Computed values

At the r2SCAN+rVV10 shifted to the HSE06 gap level, Tc(SO4)2 in No. 15 shows a long-wavelength refractive index of 1.81, an electronic dielectric constant of 3.28, a RI at 589 nm of 1.86, a long-wavelength Δn of 0.249, a birefringence value (Δn) at λ = 589 nm of 0.295 and a V-number of 23.
At the r2SCAN+U shifted to the HSE06 gap level, Ac2NiNpO8 in No. 2 shows a long-wavelength refractive index of 2.22, an electronic dielectric constant of 4.92, a RI at 589 nm of 2.34, a long-wavelength Δn of 0.296, a birefringence value (Δn) at λ = 589 nm of 0.339 and an absorption threshold for vertical transitions at α = 1 μm⁻¹ of 2.61 eV.
At the r2SCAN+rVV10 shifted to the HSE06 gap level, CH4FMgNa3O7P2 in P21/m shows a long-wavelength refractive index of 1.55, an electronic dielectric constant of 2.39, a RI at 589 nm of 1.56, a long-wavelength Δn of 0.021, a birefringence value (Δn) at λ = 589 nm of 0.021 and a V-number of 74.
At the r2SCAN+U+rVV10 shifted to the HSE06 gap level, Ti3Br7Cl in No. 8 shows a long-wavelength refractive index of 2.30, an electronic dielectric constant of 5.27, a RI at 589 nm of 2.01, a long-wavelength Δn of 0.521, a birefringence value (Δn) at λ = 589 nm of 0.343 and an absorption threshold for vertical transitions at α = 1 μm⁻¹ of 1.11 eV.
At the r2SCAN+rVV10 shifted to the HSE06 gap level, RbKSiOSeS in P-1 shows a long-wavelength refractive index of 1.83, an electronic dielectric constant of 3.36, a RI at 589 nm of 1.88, a long-wavelength Δn of 0.200, a birefringence value (Δn) at λ = 589 nm of 0.228 and a V-number of 25.
According to r2SCAN shifted to the HSE06 gap, BaPr2PdO5 in No. 127 has a long-wavelength refractive index of 2.16, an electronic dielectric constant of 4.65, a RI at 589 nm of 2.21, a long-wavelength Δn of 0.050, a birefringence value (Δn) at λ = 589 nm of 0.061 and a V-number of 28.
At the r2SCAN+rVV10 shifted to the HSE06 gap level, Ba2OSe in No. 129 shows a long-wavelength refractive index of 2.11, an electronic dielectric constant of 4.45, a RI at 589 nm of 2.20, a long-wavelength Δn of 0.030, a birefringence value (Δn) at λ = 589 nm of 0.048 and a V-number of 15.
As measured, InP (F-43m) has an electronic permittivity of 9.61 (300 K). As measured, InP (zincblende, F-43m) has a refractive index of 3.4 (300 K). At the r2SCAN+rVV10 shifted to the HSE06 gap level, InP in No. 136 shows a long-wavelength refractive index of 2.93, an electronic dielectric constant of 8.59, a RI at 589 nm of 3.31, a long-wavelength Δn of 0.022, a birefringence value (Δn) at λ = 589 nm of 0.044 and an absorption threshold for vertical transitions at α = 1 μm⁻¹ of 1.61 eV.
At the r2SCAN+U+rVV10 shifted to the HSE06 gap level, RbLiMnI4 in No. 82 shows a long-wavelength refractive index of 1.83, an electronic dielectric constant of 3.35, a RI at 589 nm of 1.88, a long-wavelength Δn of 0.093, a birefringence value (Δn) at λ = 589 nm of 0.105 and a V-number of 23.
At the r2SCAN+rVV10 shifted to the HSE06 gap level, C16H15NO in P1 shows a long-wavelength refractive index of 1.77, an electronic dielectric constant of 3.12, a RI at 589 nm of 1.81, a long-wavelength Δn of 0.201, a birefringence value (Δn) at λ = 589 nm of 0.225 and a V-number of 25.
According to r2SCAN shifted to the HSE06 gap, Ga27As25N2 in P1 has a long-wavelength refractive index of 3.32, an electronic dielectric constant of 11.0, a RI at 589 nm of 3.73, a long-wavelength Δn of 0.022, a birefringence value (Δn) at λ = 589 nm of 0.209 and an absorption threshold for vertical transitions at α = 1 μm⁻¹ of 0.98 eV.
At the r2SCAN shifted to the HSE06 gap level, LiSrRhF6 in No. 149 shows a long-wavelength refractive index of 1.53, an electronic dielectric constant of 2.35, a RI at 589 nm of 1.55, a long-wavelength Δn of 0.006, a birefringence value (Δn) at λ = 589 nm of 0.006 and a V-number of 60.